Calculated properties

Task: estimate the PBE0 result for NiO [Fm-3m].
Answer: unit-cell volume (Z = 4) 72.72 Å³

Task: estimate the r²SCAN result for Co4MgLa8 [C2/m].
Answer: cell volume V 777.7 Å³ and number of atoms in the cell 26